DFT results

Nb-Ru-Al compound Nb$_2$RuAl$_3$ (#194) | PET-OMat-S (machine-learned potential) | unit-cell volume 188.7 Å³ | number of atoms in the cell 12
MgCd$_2$HgO$_4$ (magnesium cadmium mercury oxide) (#65) | GGA-PBEsol | unit-cell volume 198.3 Å³ | number of formula units Z 2
TiTaC$_2$ (titanium tantalum carbide) (#166) | GGA-PBE | unit-cell volume (hexagonal axes, 12 atoms) 128.6 Å³ | volume per atom 10.72 Å³
Sc-Ru-Ir compound Sc$_2$RuIr (#225) | r²SCAN | unit-cell volume (16 atoms) 262.1 Å³